When PrNi5 (P6/mmm) is calculated with r2SCAN, the mean linear thermal expansion at 300 K in the full quasi-harmonic approximation by r2SCAN is 11.7 10⁻⁶/K and the share of the positive part of the expansion at 300 K that modes with a negative Grüneisen parameter cancel, by r2SCAN is 0.0 %.
When RbLaO2 (R-3m) is calculated with r²SCAN, fully quasi-harmonic, the mean linear thermal expansion at 300 K in the full quasi-harmonic approximation by r2SCAN is 14.8 10⁻⁶/K.
When B₂NiTa (Pnma) is calculated with r2SCAN, the mean linear thermal expansion at 300 K in the full quasi-harmonic approximation by r2SCAN is 6.5 10⁻⁶/K and the share of the positive part of the expansion at 300 K that modes with a negative Grüneisen parameter cancel, by r2SCAN is 0.0 %.
We ran r2SCAN on InNi₄Tm (F4̄3m) and found that its mean linear thermal expansion at 300 K in the full quasi-harmonic approximation by r2SCAN is 12.7 10⁻⁶/K and its share of the positive part of the expansion at 300 K that modes with a negative Grüneisen parameter cancel, by r2SCAN is 0.0 %.
When Cu6P2S (I4/mmm) is calculated with r2SCAN, the mean linear thermal expansion at 300 K in the full quasi-harmonic approximation by r2SCAN is 26.1 10⁻⁶/K and the share of the other modes' expansion at 300 K that stiffening modes cancel, by r2SCAN is 0.0 %.
When CsF₆KMg₂ (Pm3̄m) is calculated with r2SCAN, the mean linear thermal expansion at 300 K in the full quasi-harmonic approximation by r2SCAN is 22.3 10⁻⁶/K and the share of the positive part of the expansion at 300 K that modes with a negative Grüneisen parameter cancel, by r2SCAN is 0.0 %.
When NbO₆Sr₂Ti (I4/m) is calculated with r²SCAN, fully quasi-harmonic, the mean linear thermal expansion at 300 K in the full quasi-harmonic approximation by r2SCAN is 10.0 10⁻⁶/K.
We ran r2SCAN on Cd₅LuNi (Cmcm) and found that its mean linear thermal expansion at 300 K in the full quasi-harmonic approximation by r2SCAN is 23.5 10⁻⁶/K and its share of the other modes' expansion at 300 K that stiffening modes cancel, by r2SCAN is 0.0 %.